First-principles data

perovskite CrEuO3 was studied in r2SCAN+U, where its ⟨V_Bader⟩(Eu) equals 14.6 Å3, its ⟨V_Bader⟩(Cr) equals 7.2 Å3 and its ⟨V_Bader⟩(O) equals 11.4 Å3.

MgCuAgSiTe4 (I-4) was studied in DFT-PBEsol, where its orientationally averaged effective hole mass (harmonic average) equals 0.208 m0.

the WSe2(0001)/YOF(0001) interface was studied in r2SCAN+rVV10, where its separation work equals 0.28 J m⁻², its minimum distance across the interface d_min equals 2.98 Å and its interface dipole potential equals 0.07 eV.

Within r2SCAN+rVV10, C10H8Br2CdN2 (Pban) is found to have a minimum hydrogen–carbon bond distance d_min of 1.08 Å, a minimum nitrogen–carbon bond distance d_min of 1.34 Å, a distance between nearest carbon atoms of 1.38 Å, a minimum nitrogen–cadmium bond distance d_min of 2.35 Å and a minimum hydrogen–bromine bond distance d_min of 2.74 Å.